{"formula": "MgZrFe4", "sg": "F-43m", "xc": "MACE-MPA-0 (machine-learned potential)", "lowest zone-center optical phonon frequency (negative if imaginary) [cm^-1]": 152.0}
{"formula": "CaZrPt2Al", "sg": "I-4m2", "xc": "PBEsol", "lowest zone-center optical phonon frequency (negative if imaginary) [cm^-1]": 89.99, "phonon-induced electrical resistivity parallel to the basal plane at room temperature [μΩ·cm]": 53.21, "ρc (phonon-limited, 300 K) [μΩ·cm]": 65.03, "electron-phonon mass enhancement parameter λ": 0.557, "electron mean free path at room temperature [nm]": 3.107}
{"formula": "ZrMnZn4", "sg": "F-43m", "xc": "PBEsol", "lowest zone-center optical phonon frequency (negative if imaginary) [cm^-1]": 94.97}
{"formula": "CuBC4N4", "sg": "P-43m", "xc": "r²SCAN", "lowest zone-center optical phonon frequency (negative if imaginary) [cm^-1]": 82.53, "average high-frequency dielectric constant": 3.121, "n∞ (orientational average)": 1.766, "birefringence n∥ − n⊥ relative to the optic axis": 0.000}
{"formula": "Ca2CdWO6", "sg": "R3", "xc": "r2SCAN+D3(BJ)-ATM", "lowest zone-center optical phonon frequency (negative if imaginary) [cm^-1]": 126.7, "average high-frequency dielectric constant": 4.298, "n∞ (orientational average)": 2.073, "birefringence n∥ − n⊥ relative to the optic axis": -0.034}
{"formula": "ScZrRuCo", "sg": "P4mm", "case": "-2.4% biaxial strain in the (100) plane", "xc": "r²SCAN", "lowest zone-center optical phonon frequency (negative if imaginary) [cm^-1]": 120.3}
{"formula": "HfTaIr2", "sg": "Pm", "xc": "PBEsol", "lowest zone-center optical phonon frequency (negative if imaginary) [cm^-1]": 89.87}
{"formula": "SrCaLa2Au", "sg": "P4/mmm", "xc": "HSE06", "lowest zone-center optical phonon frequency (negative if imaginary) [cm^-1]": 38.77}
{"formula": "LaFePdSb2", "sg": "P4/nmm", "xc": "SevenNet-0 (machine-learned potential)", "lowest zone-center optical phonon frequency (negative if imaginary) [cm^-1]": 18.54}
{"formula": "SnGeSi", "sg": "C2/m", "xc": "PBEsol", "lowest zone-center optical phonon frequency (negative if imaginary) [cm^-1]": 52.53}
{"formula": "La2SSeH2", "sg": "P-3m1", "xc": "r²SCAN", "lowest zone-center optical phonon frequency (negative if imaginary) [cm^-1]": 93.88, "average high-frequency dielectric constant": 6.963, "n∞ (orientational average)": 2.639, "birefringence n∥ − n⊥ relative to the optic axis": -0.052}
{"formula": "Mg2CuGa3", "sg": "Pmm2", "xc": "PBEsol", "lowest zone-center optical phonon frequency (negative if imaginary) [cm^-1]": 49.69}
{"formula": "HfZr3O8", "sg": "I-42m", "xc": "r²SCAN", "lowest zone-center optical phonon frequency (negative if imaginary) [cm^-1]": 72.93, "isotropic average of the lattice thermal conductivity tensor at room temperature [W/mK]": 3.596, "lattice thermal conductivity κ⊥ (normal to c) at room temperature [W/mK]": 3.883, "κL along the c axis at room temperature [W/mK]": 3.022, "average κL at room temperature (isotopically pure) [W/mK]": 3.601}
{"formula": "ScMo5", "sg": "C2/m", "case": "at 6 GPa", "xc": "PBEsol", "lowest zone-center optical phonon frequency (negative if imaginary) [cm^-1]": 155.1}
{"formula": "SrSnSe2", "sg": "R-3m", "xc": "PBEsol", "lowest zone-center optical phonon frequency (negative if imaginary) [cm^-1]": 58.11}
{"formula": "BaAgZn2Ga", "sg": "Imm2", "case": "at 3 GPa", "xc": "r²SCAN", "lowest zone-center optical phonon frequency (negative if imaginary) [cm^-1]": 42.47}
{"formula": "Ti2GaN", "sg": "R3m", "xc": "PET-OMAD-S (machine-learned potential)", "lowest zone-center optical phonon frequency (negative if imaginary) [cm^-1]": 114.6}
{"formula": "Ta3MoW4", "sg": "P4/mmm", "xc": "PET-OMAD-S (machine-learned potential)", "lowest zone-center optical phonon frequency (negative if imaginary) [cm^-1]": 54.67}
{"formula": "Re2FeSn3", "sg": "Cmmm", "case": "at the lattice parameters of Mn2FeSn3", "xc": "SevenNet-0 (machine-learned potential)", "lowest zone-center optical phonon frequency (negative if imaginary) [cm^-1]": -41.32}
{"formula": "high-temperature Ru2Ge3", "case": "at 12 GPa", "xc": "PET-MAD-S 1.6 (machine-learned potential)", "lowest zone-center optical phonon frequency (negative if imaginary) [cm^-1]": 17.25}
{"formula": "LaZnGa", "sg": "P4/nmm", "xc": "PBEsol", "lowest zone-center optical phonon frequency (negative if imaginary) [cm^-1]": 83.61, "phonon-induced electrical resistivity parallel to the basal plane at room temperature [μΩ·cm]": 35.09, "ρc (phonon-limited, 300 K) [μΩ·cm]": 141.6, "electron-phonon mass enhancement parameter λ": 0.507, "electron mean free path at room temperature [nm]": 6.041}
{"formula": "BaScAuSe3", "sg": "P21/m", "xc": "PET-MAD-S 1.6 (machine-learned potential)", "lowest zone-center optical phonon frequency (negative if imaginary) [cm^-1]": 27.95}
{"formula": "La2PdMgSb2O2", "sg": "P-4m2", "xc": "MACE-MPA-0 (machine-learned potential)", "lowest zone-center optical phonon frequency (negative if imaginary) [cm^-1]": 61.47}
{"formula": "SnGeBi2Te5", "sg": "R3m", "xc": "r2SCAN+rVV10", "lowest zone-center optical phonon frequency (negative if imaginary) [cm^-1]": 24.34}